Simulation summary

ScFeCoB2 (I-4m2); r²SCAN + spin-orbit coupling; MAE density: 0.74 MJ/m³; MAE: 0.12 meV per magnetic atom; μ₀H_a: 3.1 T; hardness parameter κ: 1.61; theoretical (BH)_max: 72 kJ/m³; spin part of the magnetisation: 0.60 T